Simulation summary

SrCeO3 in P3m1
functional: PBEsol
unit cell volume: 75.19 Å³
number of atoms in the cell: 5
volume per atom: 15.04 Å³

tetragonal K2TiBrCl5 in I4mm
functional: PBEsol
unit cell volume (Z = 2): 478.9 Å³
volume per atom: 26.60 Å³

trigonal B2NP in P3m1
functional: PBEsol
unit cell volume (4 atoms): 34.77 Å³
volume per atom: 8.692 Å³

tetragonal WOBr4 in I4
functional: PBE
unit cell volume: 396.8 Å³
number of formula units Z: 2